{"formula": "SrLa2S2F4", "sg": "I4/mmm", "case": "Y on Sr's site", "xc": "r²SCAN with HSE06 band edges", "remark": "further charges may be stable", "(1+/0) donor level above the valence band [eV]": 2.70, "(1+/0) donor level below the conduction band [eV]": 0.04}
{"formula": "potassium hexaiodotellurate(IV)", "sg": "P21/c", "case": "V_I, reduced coordinates (0.16, 0.0, 0.25), position 4e", "xc": "DD-RSH-CAM", "(1+/0) donor level above the valence band [eV]": 1.34, "(1+/0) donor level below the conduction band [eV]": 1.35, "(0/1-) acceptor level above the valence band [eV]": 1.86, "(0/1-) acceptor level below the conduction band [eV]": 0.84}
{"formula": "rubidium niobate", "sg": "P4mm", "case": "C_O, Wyckoff position 2c at (0.5, 0, 0.6)", "xc": "HSE06", "(4+/3+) transition level above the valence band [eV]": 2.01, "(4+/3+) transition level below the conduction band [eV]": 1.05, "(1-/2-) double acceptor level above the valence band [eV]": 2.55, "(1-/2-) double acceptor level below the conduction band [eV]": 0.51}
{"formula": "cubic Y2O3", "sg": "Ia-3", "case": "Si on Y's site next to Si on Y's site", "xc": "HSE06", "(3+/2+) triple donor level above the valence band [eV]": 0.56, "(3+/2+) triple donor level below the conduction band [eV]": 5.10}
{"formula": "Ag2BeSiS4", "sg": "I-4", "case": "V_Ag, Wyckoff position 2c at (0, 0.5, 0.25)", "xc": "HSE06", "(0/1-) acceptor level above the valence band [eV]": 0.19, "(0/1-) acceptor level below the conduction band [eV]": 3.19}
{"formula": "Na2Ca3Si6O16", "sg": "P-1", "case": "N on O's site, site 2i at 0.28 0.02 0.54", "xc": "r²SCAN with HSE06 band edges", "(0/1-) acceptor level above the valence band [eV]": 2.43, "(0/1-) acceptor level below the conduction band [eV]": 3.66}
{"formula": "two-layer pseudowollastonite (monocalcium silicate)", "sg": "C2/c", "case": "P_Si, reduced coordinates (0, 0.84, 0.25), position 4e", "xc": "r²SCAN with HSE06 band edges", "(1+/1-) transition level above the valence band [eV]": 4.78, "(1+/1-) transition level below the conduction band [eV]": 1.76}
{"formula": "SrCaSe2", "sg": "P4/nmm", "case": "Br_Se, Wyckoff position 2c at (0.25, 0.25, 0.38)", "xc": "HSE06", "remark": "further charges may be stable", "(1+/0) donor level above the valence band [eV]": 2.95, "(1+/0) donor level below the conduction band [eV]": 0.04}
{"formula": "BaIn2O4", "sg": "P21/c", "case": "K_Ba, reduced coordinates (0.08, 0.24, 0.44), position 4e", "xc": "r²SCAN with HSE06 band edges", "(0/1-) acceptor level above the valence band [eV]": 0.72, "(0/1-) acceptor level below the conduction band [eV]": 1.99}
{"formula": "antiperovskite Ca3BiN", "case": "Nd_Ca", "xc": "r²SCAN with HSE06 band edges", "remark": "4f levels left out", "(1+/0) donor level above the valence band [eV]": 1.04, "(1+/0) donor level below the conduction band [eV]": 0.01}
{"formula": "Zn2GeSiN4", "sg": "P21", "case": "O_N, Wyckoff position 2a (0.06, 0.34, 0.9)", "xc": "HSE06", "(1+/0) donor level above the valence band [eV]": 4.12, "(1+/0) donor level below the conduction band [eV]": 0.04}
{"formula": "Zn2GaO2N", "sg": "Cmc21", "case": "Mg_Ga", "xc": "r²SCAN with HSE06 band edges", "(0/1-) acceptor level above the valence band [eV]": 1.18, "(0/1-) acceptor level below the conduction band [eV]": 1.46}
{"formula": "rubidium hexachloroplatinate(IV)", "sg": "Fm-3m", "case": "Ni_Pt", "xc": "HSE06", "remark": "further charges may be stable", "(0/1-) acceptor level above the valence band [eV]": 1.85, "(0/1-) acceptor level below the conduction band [eV]": 1.31, "(1-/2-) double acceptor level above the valence band [eV]": 2.79, "(1-/2-) double acceptor level below the conduction band [eV]": 0.37}
{"formula": "La4Bi2S9", "sg": "Pnma", "case": "S on Bi's site, site 4c at 0.06 0.25 0.57", "xc": "r²SCAN+rVV10 with HSE06 band edges", "(1+/1-) transition level above the valence band [eV]": 0.69, "(1+/1-) transition level below the conduction band [eV]": 1.01}
{"formula": "Ga5As3Se3", "sg": "Pmm2", "case": "F_Se, at (0, 0.5, 0.76) on the 1b Wyckoff position", "xc": "DD-RSH-CAM", "(1+/1-) transition level above the valence band [eV]": 1.42, "(1+/1-) transition level below the conduction band [eV]": 0.28}
{"formula": "alpha-magnesium silver antimonide", "case": "V_Sb", "xc": "HSE06", "remark": "further charges may be stable", "(1+/0) donor level above the valence band [eV]": 0.30, "(1+/0) donor level below the conduction band [eV]": 0.00}
{"formula": "MgCdSn2As4", "sg": "I-4", "case": "In_Cd", "xc": "r²SCAN+rVV10 with HSE06 band edges", "remark": "further charges may be stable", "(1+/0) donor level above the valence band [eV]": 0.83, "(1+/0) donor level below the conduction band [eV]": 0.01}
{"formula": "MgCoBO4", "sg": "Pnma", "case": "Li_Mg", "xc": "r²SCAN with HSE06 band edges", "(0/1-) acceptor level above the valence band [eV]": 1.93, "(0/1-) acceptor level below the conduction band [eV]": 2.47}
{"formula": "Li2CdSiS4", "sg": "Pmn21", "case": "Si vacancy", "xc": "r²SCAN with HSE06 band edges", "remark": "further charges may be stable", "(2-/4-) transition level above the valence band [eV]": 3.65, "(2-/4-) transition level below the conduction band [eV]": 0.22}
{"formula": "silver hexaselenohypodiphosphate", "sg": "P212121", "case": "I_Se, Wyckoff position 4a (0.21, 0.88, 0.74)", "xc": "r²SCAN with HSE06 band edges", "(1+/0) donor level above the valence band [eV]": 0.75, "(1+/0) donor level below the conduction band [eV]": 1.12, "(0/1-) acceptor level above the valence band [eV]": 0.99, "(0/1-) acceptor level below the conduction band [eV]": 0.88}
{"formula": "Ba2LaAg5S6", "sg": "C2/m", "case": "Ag_Ba", "xc": "r²SCAN with HSE06 band edges", "(0/1-) acceptor level above the valence band [eV]": 0.06, "(0/1-) acceptor level below the conduction band [eV]": 2.19}
{"formula": "HgCd2SeS2", "sg": "Cmc21", "case": "La_Hg", "xc": "HSE06", "(1+/0) donor level above the valence band [eV]": 1.38, "(1+/0) donor level below the conduction band [eV]": 0.01}
{"formula": "monoclinic bismuth scandium oxide", "case": "Sc_Bi", "xc": "DD-RSH-CAM", "(0/2-) transition level above the valence band [eV]": 4.16, "(0/2-) transition level below the conduction band [eV]": 0.33}
{"formula": "zircon-type hafnium orthosilicate", "case": "Y_Hf–F_O pair", "xc": "PBE0", "(1+/0) donor level above the valence band [eV]": 0.39}